Calculations on ScAgSe2 [P-3m1] with mBEEF yield a cell volume V (4 atoms) of 88.68 Å³.
Calculations on Bi2Na2O3Se [Imm2] with MACE-MPA-0 (machine-learned potential) yield a cell volume V (Z = 2) of 344.3 Å³.
With PET-OMat-S (machine-learned potential), we obtain for V2Sr3Se7 [I4/mmm] a cell volume V of 619.0 Å³, a number of atoms in the cell of 24 and a volume per atom of 25.79 Å³.
Calculations on CuLa [P6_3/mmc] with r2SCAN meta-GGA yield a cell volume V of 209.4 Å³ and a number of atoms in the cell of 8.
With DFT (PBEsol), we obtain for double perovskite LiBa2ReO6 [Fm-3m] a cell volume V (Z = 4) of 524.9 Å³ and a volume per atom of 13.12 Å³.
Calculations on InK4Cl5 [I4/m] with r2SCAN+rVV10 yield a cell volume V (20 atoms) of 611.6 Å³.
With r2SCAN meta-GGA, we obtain for WMoNa4O8 [F-43m] a cell volume V (56 atoms) of 746.0 Å³.
With r2SCAN meta-GGA, we obtain for GaNiLa2Se5 [Cmc2_1] a cell volume V (36 atoms) of 891.7 Å³.